First-principles data

Sc2TaReC4 [P6_3/mmc], spin-orbit: if heavy / the Boltzmann equation for a metal (r2SCAN, scaled by Ziman's formula, with PBEsol's spin-orbit correction) / r2SCAN Ziman electron-phonon resistivity at 77 K, SOC-corrected where applicable 3.19 uOhm cm
HfZr2C3 [P-3m1] / the Boltzmann equation for a metal (r2SCAN, scaled by Ziman's formula, with PBEsol's spin-orbit correction) / r2SCAN Ziman electron-phonon resistivity at 77 K, SOC-corrected where applicable 0.92 uOhm cm